GaSb(PO4)2 in P1; r2SCAN meta-GGA; unit cell volume 176.3 Å³; number of formula units Z 1; volume per atom 14.69 Å³
PbMg(CO₃)₂ in R3̄, No. 148; rev-vdW-DF2; unit-cell volume (hexagonal axes, 30 atoms) 352.8 Å³
Ca₂TiSnO₆ in P4/mmm, No. 123; DFT (PBEsol); volume of the conventional unit cell 121.8 Å³; number of atoms in the cell 10
Nb5Ga3 in I4/mcm; r2SCAN meta-GGA; cell volume (Z = 4) 538.3 Å³
MoZn₄ in Im3̄m, No. 229; MACE-MPA-0 (machine-learned potential); unit cell volume 212.0 Å³; number of atoms in the cell 10; volume per atom 21.20 Å³
LiLuTe2 in R-3m; HSE06 hybrid DFT; cell volume (hexagonal axes, 12 atoms) 332.7 Å³
Zr2VSi2 in P4/mbm; MS-PBEl; volume of the conventional unit cell 169.7 Å³; number of atoms in the cell 10
Li2LaS3 in P-3m1; DFT (PBEsol); cell volume (6 atoms) 118.8 Å³
Mn₂PtNi₃ in P2/m, No. 10; DFT (PBEsol) (remark: doubtful: it relaxed to a cell whose proportions differ from the given one's by over 8%); volume of the unit cell (6 atoms) 71.74 Å³
Pb₆GeSi₅ in P3m1, No. 156; DFT (PBEsol); unit-cell volume 354.8 Å³; number of formula units Z 1
Zr2NiP in Amm2; PET-OMat-S (machine-learned potential); unit cell volume 133.7 Å³; number of formula units Z 2; volume per atom 16.71 Å³
NaNCO in Cmcm, No. 63; vdW-DF3-opt2; cell volume 225.0 Å³; number of atoms in the cell 16; volume per atom 14.06 Å³
BaScSnF in P4/nmm, No. 129; SevenNet-0 (machine-learned potential) (remark: doubtful: it relaxed to a cell whose proportions differ from the given one's by over 8%); unit-cell volume 220.6 Å³; number of atoms in the cell 8
Nb4Te3Br5 in P1; r2SCAN+D4; volume of the unit cell 319.0 Å³; number of atoms in the cell 12; volume per atom 26.58 Å³
BaSrSc4O8 in P-31m; HSE06 hybrid DFT; unit cell volume 234.4 Å³; number of atoms in the cell 14
Ba3SbI3 in Pm-3m; HSEsol; unit cell volume (Z = 1) 333.5 Å³; volume per atom 47.64 Å³
Pb₂GeSiTe₈ in C2/m, No. 12; HSE06 hybrid DFT; cell volume V 829.1 Å³; number of formula units Z 2
CoZn₁₃ in C2/m, No. 12; HSEsol; unit cell volume 385.9 Å³; number of formula units Z 2
NbMoS₄ in P6̄m2, No. 187; GFN1-xTB (tight binding); volume of the unit cell 102.2 Å³; number of atoms in the cell 6
Ca₂VN₃ in C2/c, No. 15; r2SCAN+rVV10; volume of the conventional unit cell (Z = 8) 663.8 Å³; volume per atom 13.83 Å³
Ti₂PtNiSi₂ in R3m, No. 160; LAK; cell volume (hexagonal axes) 286.4 Å³; number of formula units Z 3
Rb₃GdO₃ in Cmcm, No. 63; r2SCAN meta-GGA; conventional cell volume 683.2 Å³; number of formula units Z 4; volume per atom 24.40 Å³
Ta2RuPdSn2 in I-42d; DFT (PBEsol); cell volume V 466.1 Å³; number of atoms in the cell 24
Ba₃Bi₂C₇ in I4/mmm, No. 139; DFT (PBEsol); unit cell volume (24 atoms) 454.6 Å³
Nb₃MoCo₂ in Fmm2, No. 42; DFT (PBEsol); unit-cell volume 352.3 Å³; number of formula units Z 4; volume per atom 14.68 Å³
LuSc₂Co in Cmcm, No. 63; DFT (PBEsol); unit cell volume 326.6 Å³; number of atoms in the cell 16
WVSi3C5 in P3m1; DFT (PBEsol); unit cell volume 110.2 Å³; number of formula units Z 1
W₂VC₂Si in Amm2, No. 38; MACE-MPA-0 (machine-learned potential); conventional cell volume (12 atoms) 142.7 Å³; volume per atom 11.89 Å³
iron chromium sulfide (FeCr₂S₄) in C2/m, No. 12; r2SCAN meta-GGA; unit cell volume (14 atoms) 235.9 Å³
CuZnO₂ in P3m1, No. 156; r2SCAN meta-GGA; volume of the unit cell 138.2 Å³; number of formula units Z 3
In₄AlF₇ in I4̄, No. 82; optB86b-vdW; volume of the conventional unit cell (24 atoms) 489.8 Å³
IrCo₂Ni₂Al₅ in P4mm, No. 99; PET-OMat-S (machine-learned potential); unit cell volume (Z = 1) 122.5 Å³